DFT (r2SCAN) run on Au4BiCa [F-43m] finished: DOS at E_F with SOC = 0.49 per eV per atom
DFT (r2SCAN) run on Ta5GaGe2 [I4/mcm] finished: average imaginary part of the interband relative permittivity (800–2500 nm) = 33
DFT (r2SCAN) run on CaCuGdSSe2 [Cmcm] finished: nearest-neighbour Cu–S distance = 2.38 Å, nearest-neighbour Cu–Se distance = 2.45 Å, nearest-neighbour Gd–S distance = 2.81 Å, nearest-neighbour Ca–S distance = 2.90 Å
DFT (r2SCAN) run on SrPdSi3 [I4mm] finished: Im ε_inter at ħω = 3 eV = 17, Im ε_inter at ħω = 5 eV = 7.7
hybrid DFT (HSE06) run on ZnGa2Se4 [P-42m], Al on Zn's site finished: ε(+1/0) − E_v = 2.15 eV, E_c − ε(+1/0) = 0.02 eV
DFT (r2SCAN) run on YScPd14 [P4/mmm] finished: Im ε_inter at ħω = 3 eV = 13, Im ε_inter at ħω = 5 eV = 6.6
r2SCAN with HSE06 band edges run on SrSiO3 [Pm-3m], Cl on O's site, in the growth that favours it most finished: defect formation energy with E_F halfway between the VBM and CBM = 4.01 eV
DFT (r2SCAN) run on RhSbSc4 [P2_1/m] finished: magnetisation μ_0M = 0.17 T, spin polarisation P(E_F) = 20 %
hybrid DFT (HSE06) run on CeCrO8P2 [P-3] finished: max. abs. magnetic moment per Cr atom (within atomic spheres) = 2.45 μB, max. abs. magnetic moment per Ce atom (within atomic spheres) = 0.97 μB
DFT (r2SCAN) run on Cu2V2O7 [P-1] finished: m*_DOS (electrons) = 9.3 m₀, effective density of states at the conduction band edge at 300 K = 7.1e+20 cm^-3, CB1–CB2 separation within the CBM spin channel = 0.14 eV, effective mass (holes) = 4.4 m₀, m_h* (DOS) = 5.9 m₀, effective density of states at the valence band edge at 300 K = 3.6e+20 cm^-3
DFT (r2SCAN) run on Ca3Na3O8Os [R-3m] finished: nearest-neighbour Os–O distance = 1.90 Å, nearest-neighbour Ca–O distance = 2.27 Å, nearest-neighbour Na–O distance = 2.43 Å
HSE06 with r2SCAN's spin-orbit shift run on bilayer with MgCl2 on top of ZrS2 finished: theoretical bandgap of the bottom layer = 1.98 eV, theoretical bandgap of the top layer = 7.44 eV
r2SCAN with HSE06's shift run on amorphous gallium magnesium oxide (Mg/(Ga+Mg) = 0.13) (remark: a learned potential made the glass) finished: real part of the refractive index at 633 nm = 1.870
r2SCAN+U+rVV10 run on CrF6Sn2 [C2/c] finished: m_e* = 2.80 m₀
hybrid DFT (HSE06) run on NiO6PtSr3(10-11) surface [R-3c], outermost layer Sr, subsurface O, from the bulk band edges finished: surface ionization potential = 4.60 eV
the study of doping limits (r2SCAN+rVV10, against HSE06's band edges) run on AlNaP3Sr2 [C2/m] finished: n-type dopability limit below the conduction-band minimum (CBM) = 0.194 eV
DFT (r2SCAN) run on CCl2N2PbSr [Cm] finished: V_zz(Sr) = 0.81 ×10²¹ V/m², strontium electric field gradient (EFG) asymmetry parameter = 0.77, absolute value of the nuclear quadrupole coupling constant of strontium = 5.96 MHz, frequency of the uppermost Sr NQR line = 0.945 MHz, V_zz(Pb) = 9.58 ×10²¹ V/m², lead electric field gradient (EFG) asymmetry parameter = 0.82
DFT (r2SCAN) run on AlCo2Rh2Ti2Zn [Fmm2] finished: DOS within ~0.4 eV of E_F = 0.583 states/eV per atom, energy per atom referenced to the P-4m2-ordered phase with 100% unlike pairs = 61.61 meV/atom
DFT (r2SCAN) run on CoSiY [I4/mmm] finished: antiferromagnetic ordering temperature = 238 K, mean-field critical temperature = 358 K, Curie-Weiss temperature θ_CW = 348 K
DFT (r2SCAN) run on Am2Mn3S12Sb4 [C2/m] finished: DOS at E_F with SOC = 0.52 per eV per atom
r2SCAN+rVV10 run on Al2O3 (11−20) (corundum type)–Al (001) interface (remark: this method failed a lab check: a work of adhesion's change between two substrates) finished: interface separation energy = 1.40 J m-2, W_ad (capped at 2γ_metal) = 1.40 J m-2, wetting angle θ = 80 °; vs measured: Al on Al2O3: work of adhesion = 0.95 J/m² (liquid metal, at metal's melting point)
DFT (r2SCAN) run on Ga4ScTa2 [I4/mmm] finished: cell volume per atom = 17.1 Å³/atom
r2SCAN+rVV10 run on R-3m Bi(01-12) on Cmce BaSiN2(010) finished: minimum interfacial distance = 3.66 Å, interfacial dipole shift = 2.03 eV
HSE12 run on CuF5Zn [C2/c], neutral Zn-site vacancy (V_Zn), 28-atom host supercell (remark: not the ground state) finished: theoretical HOMO-LUMO gap = 1.165 eV, net magnetic moment of the simulation cell (spin only) = 6 μB, max. atomic spin moment m_s = 1.379 μB